PET-OMAD-S (machine-learned potential) predicts that BaAgIn2 in R3m has a unit cell volume (hexagonal axes, 12 atoms) of 357.9 Å³ and a volume per atom of 29.82 Å³.

DFT (PBEsol) gives tetragonal Ti4Mn3Fe in P4/mmm, no. 123 a unit cell volume (Z = 1) of 100.7 Å³ and a volume per atom of 12.59 Å³.

PET-MAD-S 1.6 (machine-learned potential) predicts that rhombohedral BaLa2Pt in R-3m, no. 166 has a unit cell volume (hexagonal axes) of 494.5 Å³, a number of atoms in the cell of 12 and a volume per atom of 41.20 Å³.

PET-OMat-S (machine-learned potential) predicts that tetragonal Zn3SSe2 in I-4m2, no. 119 has a unit cell volume (Z = 2) of 269.3 Å³ and a volume per atom of 22.44 Å³.

WC gives orthorhombic BaLaAs in Fmmm, no. 69 a unit cell volume (24 atoms) of 778.5 Å³.

r2SCAN+rVV10 gives orthorhombic NaLiAg2Te2 in Pmn21, no. 31 a unit cell volume of 282.4 Å³ and a number of formula units Z of 2.

r2SCAN meta-GGA predicts that trigonal SrYAu2Ga2 in P-3m1, no. 164 has a unit cell volume of 137.4 Å³, a number of atoms in the cell of 6 and a volume per atom of 22.91 Å³.

DFT (PBE) predicts that monoclinic IrCoSi2 in P21, no. 4 has a unit cell volume (8 atoms) of 98.40 Å³.

HSE06 hybrid DFT gives monoclinic Ga4Se3Te3 in Cm, no. 8 a unit cell volume of 585.7 Å³ and a number of atoms in the cell of 20.

rev-vdW-DF2 gives In2PI in P-6m2 a unit cell volume of 302.4 Å³ and a number of formula units Z of 2.

r2SCAN meta-GGA gives rhombohedral BeHgMg2Se4 in R3m, no. 160 a unit cell volume (hexagonal axes, 24 atoms) of 592.4 Å³.

r2SCAN meta-GGA predicts that tetragonal PtCu4Au3 in I4/mmm, no. 139 has a unit cell volume of 227.4 Å³ and a number of formula units Z of 2.